First-principles data

r2SCAN+U predicts that olivine LiFeAsO$_{4}$ (space group Pnma, no. 62) has a magnetic moment of 0.00 μB per formula unit. r2SCAN+rVV10 predicts that orthorhombic copper nickel iron sulfide (CuNiFeS$_{4}$) (space group Imma, no. 74) has a magnetic moment of 0.94 μB per formula unit. r2SCAN gives orthorhombic scandium platinum gallium germanide (Sc$_{2}$Pt$_{4}$GaGe) (space group Amm2, no. 38) a magnetic moment of 0.00 μB per formula unit. r2SCAN predicts that tetragonal tungsten rhenium silicide (W$_{2}$ReSi) (space group P4/nmm, no. 129) has a magnetic moment of 0.00 μB per formula unit. PBEsol+U gives orthorhombic iridium molybdenum oxide (IrMoO$_{4}$) (space group Cmmm, no. 65) (remark: not the ground state) a magnetic moment of 1.22 μB per formula unit. r2SCAN gives Cs2PdF6 (space group Fm-3m) a magnetic moment of 0.00 μB per formula unit. r2SCAN+rVV10 gives monoclinic titanium tin oxide (TiSn$_{3}$O$_{5}$) (space group C2/c, no. 15) a magnetic moment of 0.00 μB per formula unit. r2SCAN gives rock salt ThS a magnetic moment of 0.00 μB per formula unit. r2SCANh predicts that tetragonal Ca$_{3}$BN$_{3}$ (space group P4/mmm, no. 123) has a magnetic moment of 0.00 μB per formula unit. r2SCAN+rVV10 predicts that LiPdZn4 (space group Cmcm) has a magnetic moment of 0.00 μB per formula unit. r2SCAN gives orthorhombic magnesium iron gallium oxide (MgFeGaO$_{4}$) (space group Imma, no. 74) a magnetic moment of 0.00 μB per formula unit. PBEsol+SOC gives tetragonal Sc-Fe-Co compound Sc$_{4}$FeCo$_{3}$ (space group P4/mmm, no. 123) a magnetic moment of 0.21 μB per formula unit. r2SCAN+rVV10 predicts that orthorhombic calcium cobalt oxide (Ca$_{2}$CoO$_{3}$) (space group Immm, no. 71) (remark: the magnetic order is undecided) has a magnetic moment of 1.00 μB per formula unit. r2SCANh predicts that cubic strontium hafnium tin oxide (Sr$_{24}$HfSn$_{3}$O$_{32}$) (space group Pm$\bar{3}$m, no. 221) has a magnetic moment of 0.00 μB per formula unit. r2SCAN gives orthorhombic cesium lutetium copper selenide (CsLu$_{2}$Cu$_{3}$Se$_{5}$) (space group Cmcm, no. 63) a magnetic moment of 0.00 μB per formula unit. HSE06 predicts that rhombohedral Ca$_{2}$AsI (space group R$\bar{3}$m, no. 166) has a magnetic moment of 0.00 μB per formula unit. r2SCAN+rVV10 predicts that monoclinic nickel gallium germanide (Ni$_{2}$GaGe) (space group P2$_{1}$, no. 4) has a magnetic moment of 0.00 μB per formula unit. PBE predicts that monoclinic tantalum copper aluminum silicide (Ta$_{4}$Cu$_{3}$Al$_{3}$Si$_{2}$) (space group Pm, no. 6) has a magnetic moment of 0.00 μB per formula unit. r2SCAN+rVV10 predicts that hexagonal tantalum vanadium selenide (TaV$_{3}$Se$_{8}$) (space group P$\bar{6}$m2, no. 187) (remark: the magnetic order is undecided) has a magnetic moment of 1.73 μB per formula unit. r2SCAN+rVV10 predicts that tetragonal Sc-Cu-Ag compound Sc$_{3}$Cu$_{2}$Ag (space group P4/mmm, no. 123) has a magnetic moment of 0.00 μB per formula unit. r2SCAN gives tetragonal Ni-Ga-Sn compound Ni$_{14}$GaSn (space group P4/mmm, no. 123) a magnetic moment of 8.11 μB per formula unit. r2SCAN predicts that rhombohedral mercury platinum oxide (Hg$_{2}$Pt$_{3}$O$_{8}$) (space group R$\bar{3}$m, no. 166) has a magnetic moment of 0.00 μB per formula unit. HSE06 gives rhombohedral rubidium iron fluoride (RbFeF$_{6}$) (space group R$\bar{3}$, no. 148) (remark: other calculations of this phase find no net moment) a magnetic moment of 3.00 μB per formula unit. PBE predicts that NaBaHg2Sn2 (space group P-6m2) has a magnetic moment of 0.00 μB per formula unit. r2SCAN predicts that monoclinic potassium scandium chromium oxide (KScCr$_{2}$O$_{8}$) (space group C2/m, no. 12) has a magnetic moment of 0.00 μB per formula unit. r2SCAN predicts that Fe3Rh2Ga (space group P4/mmm) has a magnetic moment of 9.64 μB per formula unit. SCAN gives orthorhombic lanthanum dysprosium aluminum oxide (LaDyAl$_{2}$O$_{6}$) (space group Pmn2$_{1}$, no. 31) (remark: 4f moments left out) a magnetic moment of 0.00 μB per formula unit. r2SCAN gives monoclinic cesium thallium strontium bromide (Cs$_{2}$TlSrBr$_{5}$) (space group C2, no. 5) a magnetic moment of 0.00 μB per formula unit. r2SCAN gives monoclinic lanthanum zinc tin oxide (La$_{2}$ZnSnO$_{6}$) (space group P2$_{1}$/c, no. 14) a magnetic moment of 0.00 μB per formula unit. r2SCAN+rVV10 gives Zr7WN8 (space group Fm-3m) a magnetic moment of 0.00 μB per formula unit. r2SCAN gives Fe2Si3 (space group P-3m1) a magnetic moment of 0.00 μB per formula unit. mBEEF gives monoclinic lithium uranium oxide (Li$_{3}$UO$_{4}$) (space group P2/c, no. 13) (remark: another spin order may be lower) a magnetic moment of 1.00 μB per formula unit.